{"formula": "KAgNpS3", "sg": "Cmcm, No. 63", "case": "300 K", "xc": "r2SCAN meta-GGA", "median group velocity of heat-carrying phonons along the direction of highest thermal conductivity [km s⁻¹]": 1.5, "median relaxation time τ of the heat carriers in the direction of maximum thermal conductivity [ps]": 10}